1. (101)-oriented tetragonal Zr2Ir2GeTe surface (space group P-4m2, No. 115): PBEsol (remark: may be polar) specific surface energy 1.61 J/m^2
2. Cs2LiTlF6 (space group Fm-3m): r2SCAN main component Vzz of the EFG tensor at Cs 0.00 ×10²¹ V/m², main component Vzz of the EFG tensor at Li 0.00 ×10²¹ V/m², main component Vzz of the EFG tensor at Tl 0.00 ×10²¹ V/m², main component Vzz of the EFG tensor at F 10.9 ×10²¹ V/m², EFG asymmetry parameter η at the F site 0.00